First-principles data

At the DFT (PBE) level, CoNiIn2 (P4/mmm) (remark: another spin order may be lower) shows a total magnetic moment per formula unit of 0.57 μB. At the r2SCAN+rVV10 level, NpCdK2Se4 (No. 10) shows a total magnetic moment per formula unit of 0.00 μB.